Computed values

Q: What does HSE06 give for Ca2HfO4 (I4/mmm)?
A: The heat of formation is -3.28 eV atom⁻¹.

Q: What does HSE06 give for CuPt-ordered In0.5Ga0.5Sb?
A: The computed direct band gap is 0.16 eV and the computed band-gap energy (incl. SOC) is 0.00 eV.
As measured, In0.5Ga0.5Sb (alloy, F-43m) has a band gap of 0.34 eV.